Calculated properties

Task: estimate the r2SCAN+U result for At2MnO6 [P2_1].
Answer: mean atomic volume 15 Å^3/atom

Task: estimate the DFT-HSE06 result for tetragonal Heusler FeRh2Sn.
Answer: mean atomic volume 15 Å^3/atom